Computed values

1. VMoCrMn in F-43m: r2SCAN meta-GGA lightness (L*) 81, CIELAB a* (+ red, − green) 0.00, b* (CIELAB color) -1, chroma (C*ab) 1